First-principles data

r2SCAN+rVV10 predicts that the 121Sb Mössbauer resonance in Tl3Sb2AsTe6 (space group C2/m, No. 12) has a Sb isomer shift relative to InSb of -6.70 mm/s, a nuclear quadrupole coupling constant of antimony of 0.55 mm/s, a main component V_zz of the EFG tensor at Sb of -1.26 ×10²¹ V/m² and an asymmetry parameter η of the Sb EFG tensor of 0.16.